Computed values

Task: estimate the PBEsol result for a neutral Cr self-interstitial (Crᵢ) in KCrC₄H₄O₁₀ in C2/m, monoclinic (40-site supercell).
Answer: net spin moment of the cell 8 μB and largest spin moment on one atom 2.771 μB

Q: What does PBEsol give for Ag₂POF₅ in Imm2, orthorhombic (remark: doubtful)?
A: The volume is 16.1 Å³ per atom.

Task: estimate the PBEsol result for Ag₃Co₃Al₂ in Pm, monoclinic.
Answer: density 8.415 g/cm³, mean distance to the nearest neighbour 2.500 Å and mean distance from Ag to its 13 nearest neighbours 2.828 Å

Q: What does r²SCAN give for InGa₂ in Imma, orthorhombic?
A: The permittivity at 633 nm (ε1) is -43 and the permittivity at 633 nm (ε2) is 28.